r²SCAN+rVV10 and r²SCAN run on C₃H₄KN₇O (P2₁) finished: largest longitudinal component of the piezoelectric stress tensor in any direction = 0.24 C/m², maximum longitudinal piezoelectric strain coefficient = 3.6 pC/N, largest piezoelectric shear constant d = 7.8 pC/N, magnitude of the hydrostatic piezoelectric strain constant = 3.4 pC/N, piezoelectric voltage constant g33 maximized over crystal orientation = 83.6 mV m/N, maximum piezoelectric coupling k² for the thickness mode = 2.2 %
GW (G0W0@r²SCAN) run on PtNa₂O₂ (Immm) finished: calculated Eg = 3.68 eV
r²SCAN+rVV10 run on Ba₄Sb₂SiSe₁₁ (Cmc2₁) finished: electron effective mass = 0.66 m0
r²SCAN+rVV10 run on C₄H₄BrCuO₄PS (P2₁/c) finished: m*e (∥ layers) = 38 m0, electron density-of-states effective mass = 17 m0, conduction-band effective DOS at 300 K = 1.7e+21 cm^-3, energy difference from the first conduction band to the next with the same spin = 0.00 eV, hole effective mass = 4.7 m0, in-plane hole mass = 3.1 m0
r²SCAN+U+rVV10 run on MoO₉HS₂ (P2₁/c) finished: bulk elastic modulus = 43 GPa
r²SCAN+SOC run on alpha-Nb₂C (Pnma) (remark: The undoped crystal's own electrons and holes change the coefficient by 10 μV/K or more up to 10²¹ per cm³ at 300 K, up to 10²¹ at 600 K and up to 10²¹ at 900 K, and the second set's often at heavier doping and lower temperature too. Those values, of which some even have their sign reversed, hang on the overlap, and on giving electrons and holes the same relaxation time. r2SCAN can close a real gap) finished: c-axis Seebeck coefficient αc (undoped, T = 300 K) = -29 μV/K, c-axis Seebeck coefficient αc (undoped, T = 600 K) = -48 μV/K, c-axis Seebeck coefficient αc (undoped, T = 900 K) = -51 μV/K
r2SCAN run on CoIrPd (Pmmn) finished: σ_abs/V for a small spherical nanoparticle in water at λ = 400–700 nm = 9.7 μm²/μm³, σ_abs/V for a small spherical nanoparticle in water at λ = 700–1350 nm = 2.4 μm²/μm³
HSE06 run on Y₂LiNaCl₈ (Cmmm) finished: calculated Eg = 5.27 eV
HSE06 run on Mg₂PuH₇ (P4₁2₁2) finished: calculated Eg = 2.25 eV
r2SCAN run on BiLi₅O (Cmme) finished: magnetic moment = 0.00 μB/atom
r2SCAN run on c-BN, magnesium substitutional on boron paired with a carbon substitutional on nitrogen finished: Eb for C_N× + Mg_B× ⇌ (C_N-Mg_B)× (energy cost of separating the pair) = 1.41 eV, Eb for C_N× + Mg_B′ ⇌ (C_N-Mg_B)′ (energy cost of separating the pair) = 0.66 eV, Eb for C_N′ + Mg_B′ ⇌ (C_N-Mg_B)′′ (energy cost of separating the pair) = -2.29 eV
PBEsol run on Mo₃Ti (Fm3̄m), +3% biaxial strain in the (111) plane finished: mean atomic volume = 15.7 Å³/atom
HSE06 run on alpha-quartz SiO₂, interstitial lithium atom paired with a sulfur substitutional on oxygen (remark: S_O–Li_i(+1) is lower with its parts further apart) finished: Eb for EF at midgap (energy cost of separating the pair) = -0.51 eV
r²SCAN+SOC run on Ni₄TiZr₂Sb₄ (I4̄2m) (remark: The undoped crystal's own electrons and holes change the coefficient by 10 μV/K or more up to 10¹⁸ per cm³ at 600 K and up to 10¹⁹ at 900 K, and the second set's often at heavier doping and lower temperature too. Those values, of which some even have their sign reversed, hang on the gap, and on giving electrons and holes the same relaxation time. HSE06 gives these bands a gap of 0.69 eV) finished: thermopower S (undoped, a direction, 300 K) = 682 μV/K, thermopower S (undoped, a direction, 600 K) = 232 μV/K, thermopower S (undoped, a direction, 900 K) = 53 μV/K, c-axis Seebeck coefficient αc (undoped, T = 300 K) = -1230 μV/K, c-axis Seebeck coefficient αc (undoped, T = 600 K) = -615 μV/K, c-axis Seebeck coefficient αc (undoped, T = 900 K) = -366 μV/K
r2SCAN run on Fe₂BaP₂ (I4/mmm) finished: Weiss temperature = -1460 K
r2SCAN run on PbLi₂RbF₅ (P4/mmm) finished: average QTAIM charge of Rb = 0.89 e, average QTAIM charge of Li = 0.92 e, average QTAIM charge of Pb = 1.58 e, average QTAIM charge of F = -0.86 e